Simulation summary

When ZnBeTe<sub>2</sub> (P-4m2, #115) is calculated with r²SCAN with spin-orbit coupling, the r²SCAN linear spin-splitting constant α<sub>CBM</sub> is 0.19 eV Å, the Rashba character of the spin texture around the conduction band minimum in r²SCAN is 0.00 %, the proportion of conduction band edge spin polarization along one axis, r2SCAN meta-GGA is 50 %, the overall uniaxial spin fraction at the conduction band minimum in r²SCAN is 50 % and the valley splitting at the valence band maximum (r2SCAN) is 0.000 meV.